Calculations on CuLa3S5 in P63cm, #185 with rev-vdW-DF2 yield a total spin moment of 0.00 μB per formula unit.
Calculations on Sc3CO2 in C2/c with DFT-PBEsol yield a total spin moment of 0.00 μB per formula unit.
With r²SCAN+U, we obtain for TiYRb2Cl6 in P-3m1, #164 a total spin moment of 0.00 μB per formula unit.
Calculations on Sn2Ni2Ca13 in Immm, #71 with DFT (r2SCAN) yield a total spin moment of 0.00 μB per formula unit.
With SOGGA, we obtain for Co4RhNb in F-43m, #216 a total spin moment of 5.56 μB per formula unit.
Calculations on PbVO2 in R-3m, #166 with PBEsol+SOC (remark: another spin order may be lower) yield a total spin moment of 1.77 μB per formula unit.
Calculations on CrMnK3O8 in R3m, #160 with DFT (r2SCAN) yield a total spin moment of 0.00 μB per formula unit.
With DFT (r2SCAN), we obtain for NbTiO4 in P-421m, #113 (remark: another spin order may be lower) a total spin moment of 1.00 μB per formula unit.
With DFT (r2SCAN), we obtain for niobium(V) oxynitride in I41md, #109 a total spin moment of 0.00 μB per formula unit.
With DFT (r2SCAN), we obtain for tetragonal zirconium oxide sulfide a total spin moment of 0.00 μB per formula unit.
Calculations on CsSbO2 in C2/c, #15 with r²SCAN+rVV10 yield a total spin moment of 0.00 μB per formula unit.
With rev-vdW-DF2, we obtain for antimony(V) chloride in P63/mmc, #194 a total spin moment of 0.00 μB per formula unit.
Calculations on TcIrSi3 in P-4c2 with DFT (r2SCAN) yield a total spin moment of 0.00 μB per formula unit.
With r²SCAN+rVV10, we obtain for Cr2PdTe6 in P-31m (remark: other calculations of this phase find no net moment) a total spin moment of 5.37 μB per formula unit.
With r²SCAN+U, we obtain for Mn3Li2GeO6 in P-31m, #162 a total spin moment of 0.00 μB per formula unit.
Calculations on CaB2O4 in Pbcn with DFT (r2SCAN) yield a total spin moment of 0.00 μB per formula unit.
With r²SCAN+rVV10, we obtain for Bi2Si3O9 in P63/m, #176 a total spin moment of 0.00 μB per formula unit.
With DFT (r2SCAN), we obtain for Ga2ZnLi3 in I41/amd, #141 a total spin moment of 0.00 μB per formula unit.
Calculations on WMg5C4 in Pmmn, #59 with r²SCANh yield a total spin moment of 0.00 μB per formula unit.
Calculations on Au11Cu2K3 in C2/m, #12 with DFT (r2SCAN) yield a total spin moment of 0.00 μB per formula unit.
With DFT (r2SCAN), we obtain for CuNi2MnN in P4/mmm, #123 (remark: not the ground state) a total spin moment of 4.18 μB per formula unit.
With r²SCAN+rVV10, we obtain for AuCuNiSe in Immm, #71 a total spin moment of 0.00 μB per formula unit.
With r²SCANh, we obtain for cadmium germanium diphosphide chalcopyrite a total spin moment of 0.00 μB per formula unit.
Calculations on CuBa2SeO6 in Fm-3m, #225 with DFT (LDA) yield a total spin moment of 0.00 μB per formula unit.